We ran r2SCAN on CoLaGe₃ (space group I4mm, No. 107) and found that its shear modulus is 59.4 GPa, its Young's modulus is 149 GPa, its Poisson ratio is 0.26, its density is 7.43 g/cm³, its hydrostatic bulk modulus is 103 GPa and its universal anisotropy index is 0.03.
We ran r2SCAN on MoNiP8 (space group P-31c) and found that its shear modulus is 114 GPa, its Young's modulus is 271 GPa, its Poisson ratio is 0.19, its density is 4.53 g/cm³, its hydrostatic bulk modulus is 146 GPa and its universal anisotropy index is 0.37.
When Ru₃GdB₂ (space group P6/mmm, No. 191) is calculated with r2SCAN, the shear modulus is 99.9 GPa, the Young's modulus is 262 GPa, the Poisson ratio is 0.31, the density is 10.1 g/cm³, the hydrostatic bulk modulus is 230 GPa and the universal anisotropy index is 0.22.
When FeLaC₂ (space group P4₁, No. 76) is calculated with r2SCAN, the shear modulus is 82.8 GPa, the Young's modulus is 207 GPa, the Poisson ratio is 0.25, the density is 6.50 g/cm³, the hydrostatic bulk modulus is 136 GPa and the universal anisotropy index is 0.13.
When Ca5MgIn4 (space group P4/mmm) is calculated with r2SCAN, the shear modulus is 22.0 GPa, the Young's modulus is 54.7 GPa, the Poisson ratio is 0.24, the density is 3.94 g/cm³, the hydrostatic bulk modulus is 35.3 GPa and the universal anisotropy index is 2.6.
We ran r2SCAN on Nb4Al (space group Fmmm) and found that its shear modulus is 58.2 GPa, its Young's modulus is 156 GPa, its Poisson ratio is 0.34, its density is 7.54 g/cm³, its hydrostatic bulk modulus is 165 GPa and its universal anisotropy index is 0.16.
When PdRhYCa (space group P4mm, No. 99) is calculated with r2SCAN, the shear modulus is 31.4 GPa, the Young's modulus is 83.0 GPa, the Poisson ratio is 0.32, the density is 6.77 g/cm³, the hydrostatic bulk modulus is 78.2 GPa and the universal anisotropy index is 0.11.
We ran r2SCAN on Ir₃Ti₂Hf (space group P4/mmm, No. 123) and found that its shear modulus is 86.0 GPa, its Young's modulus is 230 GPa, its Poisson ratio is 0.34, its density is 15.1 g/cm³, its hydrostatic bulk modulus is 237 GPa and its universal anisotropy index is 0.03.
When InZn₅Mg₆ (space group P2/m, No. 10) is calculated with r2SCAN, the shear modulus is 18.1 GPa, the Young's modulus is 49.0 GPa, the Poisson ratio is 0.35, the density is 4.44 g/cm³, the hydrostatic bulk modulus is 54.5 GPa and the universal anisotropy index is 6.9.
We ran r2SCAN on SnTiMg₂ (space group P4/mmm, No. 123) and found that its shear modulus is 52.1 GPa, its Young's modulus is 124 GPa, its Poisson ratio is 0.19, its density is 4.45 g/cm³, its hydrostatic bulk modulus is 67.2 GPa and its universal anisotropy index is 0.31.
We ran r2SCAN on CrGaS₃ (space group Pnma, No. 62) and found that its shear modulus is 25.3 GPa, its Young's modulus is 63.5 GPa, its Poisson ratio is 0.26, its density is 3.47 g/cm³, its hydrostatic bulk modulus is 42.0 GPa and its universal anisotropy index is 1.3.
We ran r2SCAN on Rh₂Ca₆N (space group P2₁/c, No. 14) and found that its shear modulus is 19.2 GPa, its Young's modulus is 49.8 GPa, its Poisson ratio is 0.30, its density is 3.38 g/cm³, its hydrostatic bulk modulus is 41.0 GPa and its universal anisotropy index is 0.39.